First-principles data

Calculations on C7H6N4Te3 (P-1) with r²SCAN+D3(BJ) yield a computed smallest direct gap of 1.206 eV.
Calculations on a (0 1 0)-oriented surface of WRb2F4Cl2 (C2/m) (9.2 Å film) with r²SCAN (remark: doubtful: the gap is so narrow that the bands may be crossed or inverted) yield a computed smallest direct gap of 0.015 eV.